Calculated properties

## InSb$_{2}$S$_{4}$Cl in C2/m, Sn substituting for In
HSE06 results
transition level above valence band (+1/-1): 1.55 eV
transition level below conduction band (+1/-1): 0.65 eV

## MgB4 in Pnma
SCAN results
density: 2.55 g/cm³
experiment: density = 2.495 g/cm³ (pycnometry)

## Ba5(PO4)3Cl in P63/m
r2SCAN results
electron effective mass: 0.90 m_e

## NbCuO$_{3}$F in P$\bar{1}$, (001) slab, top layer O, then F, from the bulk band edges
HSE06 results
surface electron affinity: 5.4 eV